Simulation summary

Formula, Space group, Functional, Result
intermetallic Sr12Ga6Sn, Im-3, DFT-r2SCAN, Sr local moment 0.06 μ_B; Ga local moment 0.06 μ_B
intermetallic PaNiRh2, P4/mmm, DFT-r2SCAN, Pa local moment -0.07 μ_B; Ni local moment 0.29 μ_B; Rh local moment 0.10 μ_B
V3Mn2Al3, Immm, DFT-r2SCAN, Mn local moment 3.01 μ_B
intermetallic HfTi5Pt6, Cmmm, DFT-r2SCAN, Hf local moment -0.15 μ_B
Rb2MgHg3F12, R-3m, DFT-r2SCAN, Hg local moment 0.22 μ_B
B5 Be2 Gd1 O11, Pna21, DFT-r2SCAN, Gd local moment 6.88 μ_B
lithium gadolinium copper fluoride LiGdCu2F8, I222, DFT-r2SCAN, Gd local moment 6.86 μ_B; Cu local moment -0.78 μ_B
C14H14N8NiO2, P21/c, r²SCAN+rVV10, Ni local moment 1.58 μ_B
Ni8Zn, I4/mmm, DFT-r2SCAN, Zn local moment -0.04 μ_B
Sr2Sc2Bi2S, I4/mmm, r²SCAN+rVV10, Sr local moment 0.04 μ_B; Sc local moment 0.30 μ_B
intermetallic Fe6Co, I4/mmm, DFT-r2SCAN, Co local moment 1.90 μ_B
V6Mn5Si, Immm, DFT-r2SCAN, Si local moment -0.04 μ_B
cesium plutonium vanadium fluoride Cs2PuV3F12, C2/m, r²SCAN+U, Pu local moment 4.40 μ_B
cesium cobalt iron chloride CsCoFe2Cl8, P-1, r²SCAN+U+rVV10, Co local moment -2.63 μ_B; Fe local moment 3.70 μ_B
strontium cerium plutonium nitride Sr3CePu2N6, C2/m, DFT-r2SCAN, Ce local moment 0.09 μ_B; Pu local moment 3.76 μ_B
Eu6 O12 Se1, R-3, DFT-r2SCAN, Eu local moment 5.94 μ_B
thallium chromium fluoride Tl3CrF6, P21/c, r²SCAN+U, Cr local moment 2.41 μ_B
Y12Co6Te, Im-3, DFT-r2SCAN, Y local moment -0.10 μ_B; Co local moment 0.96 μ_B
potassium uranium selenide K2U2Se5, Cmce, r²SCAN+rVV10, U local moment 2.00 μ_B
Ag1 Ce1 Eu1 Se1 Te2, Cmcm, r²SCAN+rVV10, Ce local moment 1.05 μ_B; Eu local moment 6.87 μ_B; Te local moment -0.04 μ_B
intermetallic La2Mn2Fe15, R-3m, DFT-r2SCAN, La local moment -0.33 μ_B; Mn local moment 3.43 μ_B
intermetallic Sr8Ni, Fm-3m, DFT-r2SCAN, Ni local moment 0.17 μ_B
intermetallic CaHfNi10, Pmmm, DFT-r2SCAN, Ca local moment -0.04 μ_B; Hf local moment -0.10 μ_B
CrFe14Al, P4/mmm, DFT-r2SCAN, Cr local moment -2.66 μ_B; Al local moment -0.14 μ_B